crystal	symmetry	experiment	theory	remark	result
Ba2NpF8	#12	-	r2SCAN meta-GGA	-	ΔE_hull 1 meV atom⁻¹; cohesion energy 5.54 eV per atom; calculated density 6.43 g cm⁻³; formation enthalpy with spin-orbit coupling -4.135 eV per atom
RaLaF5	C2/c	-	r2SCAN meta-GGA	-	ΔE_hull 4 meV atom⁻¹; cohesion energy 5.72 eV per atom; calculated density 6.30 g cm⁻³; formation enthalpy with spin-orbit coupling -4.315 eV per atom
HgGa2Br8	C2/m	-	r2SCAN+rVV10	-	ΔE_hull 8 meV atom⁻¹; cohesion energy 2.50 eV per atom; calculated density 4.66 g cm⁻³; formation enthalpy with spin-orbit coupling -0.804 eV per atom
LiLaRuH6	#156	-	r2SCAN meta-GGA	-	ΔE_hull 61 meV atom⁻¹; cohesion energy 3.41 eV per atom; calculated density 4.72 g cm⁻³
Tl2InGaBr6	#148	-	r2SCAN+rVV10	-	ΔE_hull 76 meV atom⁻¹; cohesion energy 2.80 eV per atom; calculated density 5.44 g cm⁻³; formation enthalpy with spin-orbit coupling -0.832 eV per atom
Sr3Ga2S6	#15	-	r2SCAN meta-GGA	-	ΔE_hull 52 meV atom⁻¹; cohesion energy 4.34 eV per atom; calculated density 3.63 g cm⁻³
Rb2KUTe4	#10	-	r2SCAN+rVV10	-	ΔE_hull 57 meV atom⁻¹; cohesion energy 3.44 eV per atom; calculated density 4.92 g cm⁻³; formation enthalpy with spin-orbit coupling -1.130 eV per atom
CaLuF5	#15	-	r2SCAN meta-GGA	-	ΔE_hull 29 meV atom⁻¹; cohesion energy 5.84 eV per atom; calculated density 6.01 g cm⁻³
BaZrF6	#166	-	r2SCAN meta-GGA	-	ΔE_hull 45 meV atom⁻¹; cohesion energy 5.75 eV per atom; calculated density 4.58 g cm⁻³
Zr3Se4	#12	-	r2SCAN meta-GGA	-	ΔE_hull 55 meV atom⁻¹; cohesion energy 5.41 eV per atom; calculated density 6.12 g cm⁻³
Sn2Ta2O7	#227	density 8.33 g/cm³ (sukulaite, synthetic)	r2SCAN meta-GGA	-	ΔE_hull 137 meV atom⁻¹; cohesion energy 6.21 eV per atom; calculated density 7.87 g cm⁻³; formation enthalpy with spin-orbit coupling -2.353 eV per atom
Tl2CeTmSe4	#10	-	r2SCAN+rVV10	4f levels left out	ΔE_hull 10 meV atom⁻¹; calculated density 7.32 g cm⁻³; net magnetic moment excluding Tm 4f moments 1 μB per formula unit